Computed values

When SrYAl4 (F-43m) is calculated with r2SCAN meta-GGA, the interband ε2 (3 eV) is 14 and the interband ε2 (5 eV) is 5.8.
We ran r2SCAN meta-GGA on CoNiPd4 (Cmmm) and found that its resistivity times mean free path along worst axis is 12.9 ×10⁻¹⁶ Ω m² and its spin polarisation of current is 43 %.
When FeB (I4_1/amd) is calculated with r2SCAN meta-GGA, the states at the Fermi level per eV per atom of its element (Fe 3d) is 0.68 and the states at the Fermi level per eV per atom of its element (B 2p) is 0.13.
We ran DFT (PBEsol) on NaBO2 (Cmc2_1) (-1.5% [010] uniaxial strain) and found that its lowest optical phonon at the zone centre (negative if imaginary) is 56.45 cm⁻¹.